Computed values

Mg3Se2S (Cc), N on S's site by r2SCAN+rVV10 with HSE06 band edges (remark: further charges may be stable) → unpaired electron number in the q = 0 state 1, unpaired electron number in the q = -1 state 0.00
Ga2TeS2 (I41md), S on Te's site by r2SCAN+rVV10 with HSE06 band edges (remark: further charges may be stable) → unpaired electron number in the q = +1 state 1, unpaired electron number in the q = 0 state 0.00
orthorhombic Li2MgBr4 (No. 65), Mn-for-Mg substitution by r2SCAN with HSE06 band edges → unpaired electron number in the q = +2 state 3, unpaired electron number in the q = +1 state 4, unpaired electron number in the q = 0 state 5, unpaired electron number in the q = -1 state 4
tetragonal ThNI (No. 129), Nb-for-Th substitution by r2SCAN+rVV10 with HSE06 band edges → unpaired electron number in the q = +1 state 0.00, unpaired electron number in the q = 0 state 1, unpaired electron number in the q = -1 state 0.00
tetragonal BaAg2O2 (No. 141), Eu-for-Ag substitution by r2SCAN with HSE06 band edges (remark: further charges may be stable) → unpaired electron number in the q = +2 state 6, unpaired electron number in the q = +1 state 7, unpaired electron number in the q = 0 state 8
orthorhombic Ca3InP3 (No. 62), In interstitial by r2SCAN with HSE06 band edges → unpaired electron number in the q = +3 state 0.00, unpaired electron number in the q = +2 state 1, unpaired electron number in the q = 0 state 1, unpaired electron number in the q = -1 state 0.00, unpaired electron number in the q = -2 state 1, unpaired electron number in the q = -3 state 0.00
berlinite (AlPO4) (No. 152), Li interstitial by r2SCAN with HSE06 band edges (remark: further charges may be stable) → unpaired electron number in the q = +1 state 0.00, unpaired electron number in the q = 0 state 1
monoclinic Bi2MgO4 (No. 12), O interstitial by r2SCAN with HSE06 band edges → unpaired electron number in the q = +4 state 0.00, unpaired electron number in the q = +3 state 1, unpaired electron number in the q = +2 state 0.00, unpaired electron number in the q = 0 state 0.00, unpaired electron number in the q = -1 state 1, unpaired electron number in the q = -2 state 0.00
triclinic K3AlAs2 (No. 2), antisite Al on the As sublattice, 2i site at (0.3, 0.66, 0.81) by r2SCAN+rVV10 with HSE06 band edges → unpaired electron number in the q = +1 state 1, unpaired electron number in the q = 0 state 2, unpaired electron number in the q = -1 state 1
quartz-type AlAsO4, H interstitial by r2SCAN with HSE06 band edges → unpaired electron number in the q = +1 state 0.00, unpaired electron number in the q = 0 state 1, unpaired electron number in the q = -1 state 0.00
CuPt-ordered Ga2AsP (R3m), interstitial P by r2SCAN with HSE06 band edges → unpaired electron number in the q = +1 state 0.00, unpaired electron number in the q = 0 state 1, unpaired electron number in the q = -1 state 0.00
orthorhombic Cd4OS3 (No. 31), vacant Cd site, site multiplicity 4, Wyckoff letter b, coordinates 0.23, 0.68, 0.0 by r2SCAN with HSE06 band edges → unpaired electron number in the q = +4 state 0.00, unpaired electron number in the q = +3 state 1, unpaired electron number in the q = +2 state 0.00, unpaired electron number in the q = 0 state 0.00, unpaired electron number in the q = -2 state 0.00